crystal & symmetry & functional & remark & result \\
\hline
Ca4ScPd5 & P4/mmm & DFT-r2SCAN & - & conventional cell volume (10 atoms) 207.5 Å³; volume per atom 20.75 Å³ \\
Tc$_{3}$Mo$_{3}$NaTe$_{6}$Se$_{2}$ & R3 & r2SCAN+rVV10 & - & cell volume V (hexagonal axes, 45 atoms) 1068 Å³; volume per atom 23.74 Å³ \\
CdCsP & P6$_{3}$/mmc & DFT-HSE06 & - & cell volume (Z = 2) 198.0 Å³ \\
Al$_{4}$RhIr$_{3}$ & Im$\bar{3}$m & PET-OMat-S (machine-learned potential) & - & conventional cell volume (16 atoms) 218.4 Å³; volume per atom 13.65 Å³ \\
xenotime-type gadolinium(III) arsenate & - & DFT-r2SCAN & - & volume of the unit cell 325.5 Å³; number of formula units Z 4 \\
Be$_{2}$HfH & P$\bar{6}$m2 & rev-vdW-DF2 & - & cell volume V (4 atoms) 39.20 Å³ \\
Hg$_{2}$PdTi & P4/mmm & DFT-r2SCAN & not the ground state & cell volume V (4 atoms) 74.34 Å³ \\
cubic perovskite TaSrO$_{3}$ & - & PET-OMAD-S (machine-learned potential) & - & cell volume V (5 atoms) 64.85 Å³ \\
TiNbN$_{2}$ & P$\bar{6}$m2 & DFT-r2SCAN & - & cell volume V 40.37 Å³; number of atoms in the cell 4; volume per atom 10.09 Å³ \\
CsCrH2 & I-42d & r2SCAN+rVV10 & - & unit cell volume 304.2 Å³; number of atoms in the cell 16 \\
Zn$_{4}$CoMn & P4/mmm & DFT-HSE06 & doubtful & volume of the conventional unit cell (6 atoms) 86.26 Å³ \\
PdCo$_{2}$La$_{4}$ & I$\bar{4}$2d & DFT-r2SCAN & - & conventional cell volume (28 atoms) 702.0 Å³ \\
Ir$_{5}$Co$_{4}$ & Immm & DFT-r2SCAN & - & conventional cell volume 231.7 Å³; number of atoms in the cell 18 \\
MoRu$_{4}$Nb & C2/m & DFT-PBEsol & - & unit cell volume 174.8 Å³; number of atoms in the cell 12 \\
CoWGe & P6$_{3}$mc & HSE12s+SOC & - & conventional cell volume 80.61 Å³; number of atoms in the cell 6 \\
SnTiPb$_{2}$O$_{6}$ & Fm$\bar{3}$m & DFT-PBEsol & - & unit cell volume 511.4 Å³; number of formula units Z 4 \\
Pd$_{2}$Re$_{2}$TaTi$_{3}$ & P4/nmm & DFT-PBE & - & volume of the conventional unit cell 253.6 Å³; number of atoms in the cell 16 \\
Ge$_{5}$Si$_{3}$C$_{6}$ & Cm & DFT-HSE06 & - & unit-cell volume 355.8 Å³; number of atoms in the cell 28 \\
CsCl-type YSb & Pm-3m & LAK & - & volume of the unit cell 56.65 Å³; number of formula units Z 1 \\
SbTiO$_{3}$ & P4mm & PET-OMat-S (machine-learned potential) & - & unit-cell volume (5 atoms) 67.63 Å³ \\
Pt$_{2}$BrCl$_{3}$ & P2$_{1}$ & r2SCAN+rVV10 & - & cell volume V (12 atoms) 284.9 Å³ \\
Sn$_{3}$PtPd$_{4}$Sr$_{2}$ & P$\bar{4}$m2 & DFT-r2SCAN & - & unit cell volume 222.6 Å³; number of atoms in the cell 10 \\
Sn$_{2}$Mg$_{2}$AsP$_{3}$ & C2 & DFT-r2SCAN & - & volume of the conventional unit cell 410.2 Å³; number of atoms in the cell 16 \\
Ge$_{5}$Si$_{3}$ & P3m1 & DFT-PBE & - & volume of the unit cell 180.0 Å³; number of formula units Z 1 \\